Calculated properties

At the r²SCAN and r²SCAN+rVV10 level, MgHgSe2 (Pmn21) shows a static dielectric constant ε0 of 12.6.

According to r²SCAN+U and HSE06, MnP2O6 (No. 15) has a static dielectric constant ε0 of 6.2.

At the DFT (r2SCAN) level, LaAuO2 (No. 71) shows a static dielectric constant ε0 of 12.1.

According to DFT (r2SCAN), Cs2Al2N2S (No. 12) has a static dielectric constant ε0 of 11.4.

According to DFT (PBEsol), LiNCO (No. 160) has a static dielectric constant ε0 of 8.3.

At the DFT (LDA) level, NaLiH4O2BrI (Pm) (at 4 GPa) shows a static dielectric constant ε0 of 7.0.

At the DFT (r2SCAN) level, β-TaNO (No. 14) (biaxially strained by +1% in the (001) plane) shows a static dielectric constant ε0 of 26.3.

At the DFT (PBEsol) level, SnGe2SiSe8 (No. 81) shows a static dielectric constant ε0 of 11.7.

According to DFT (PBEsol), ScYAl2O6 (No. 164) has a static dielectric constant ε0 of 17.1.

At the DFT (r2SCAN) level, LaZrSbO6 (P-31c) shows a static dielectric constant ε0 of 18.1.

According to DFT (r2SCAN), AlInSSe2 (No. 9) has a static dielectric constant ε0 of 9.5.

According to r²SCAN and r²SCAN+rVV10, 2H-MoSeS (No. 186) has a static dielectric constant ε0 of 12.7.

At the AM05 level, Na2BrCl (Cmmm) shows a static dielectric constant ε0 of 3.9.

According to r²SCAN and HSE06, SrRuF6 (No. 2) has a static dielectric constant ε0 of 10.1.

According to DFT (PBEsol), Cs4BeAs2 (R-3m) (remark: doubtful) has a static dielectric constant ε0 of 9.3.

According to DFT (r2SCAN), KPrF4 (No. 62) has a static dielectric constant ε0 of 7.0.

According to r²SCAN and HSE06, Ca2Ru3O8 (No. 12) has a static dielectric constant ε0 of 14.4.

At the DFT (r2SCAN) level, SrBi2B4O10 (P-1) shows a static dielectric constant ε0 of 12.8.

According to DFT (PBEsol), Cd3AsBr2Cl (No. 6) (remark: doubtful) has a static dielectric constant ε0 of 8.9.

According to DFT (r2SCAN), CdZnO2 (P-4m2) has a static dielectric constant ε0 of 11.7.

At the HSE06+D3 level, chalcopyrite CuGaTe2 shows a static dielectric constant ε0 of 11.0.

According to DFT (r2SCAN), Sr3Al2WO9 (No. 164) has a static dielectric constant ε0 of 22.2.

At the r²SCAN+D4 level, Rb2Ca2SbBi (P4mm) (-1.5% uniaxial strain along [100]) shows a static dielectric constant ε0 of 10.4.

At the r²SCAN and PBEsol+U level, Ag2MnSnS4 (Pmn21) shows a static dielectric constant ε0 of 10.0.

According to r²SCAN+D3(BJ), Fr2Ga2Sb2O (No. 12) (remark: doubtful) has a static dielectric constant ε0 of 13.0.

According to DFT (r2SCAN), ZnIn2HfO6 (No. 146) has a static dielectric constant ε0 of 16.4.

According to DFT (r2SCAN), Cs2AgAs (Cmcm) (+3% biaxial strain in the (001) plane) has a static dielectric constant ε0 of 12.0.

According to DFT (r2SCAN), RbMgScCl6 (No. 149) has a static dielectric constant ε0 of 5.8.

According to DFT (r2SCAN), Cs2AgAuTiS4 (No. 21) (P = 2 GPa) has a static dielectric constant ε0 of 8.2.

According to r²SCAN+D4, CsRb5Au2Br4 (No. 12) (under biaxial strain of -1.5% in the (001) plane, other dimensions fixed) has a static dielectric constant ε0 of 5.0.

At the DFT (PBEsol) level, HfTi3Ru2Pt2Sb4 (No. 5) (remark: doubtful) shows a static dielectric constant ε0 of 27.8.

At the DFT (r2SCAN) level, SrBi2ZrO6 (R-3) (on the lattice of CaBi2ZrO6) shows a static dielectric constant ε0 of 42.3.